DFT results

| Formula | Space group | System | Theory | Mixing energy [meV atom⁻¹] | Interaction parameter Ω [eV per shared site] | Density ρ [g/cm^3] | Excess volume over the linear Vegard interpolation between end members [%] |
|---|---|---|---|---|---|---|---|
| SnS0.75Se0.25 | Pnma | random alloy | r2SCAN+rVV10 | 3.3 | 0.036 | 5.33 | 0.4 |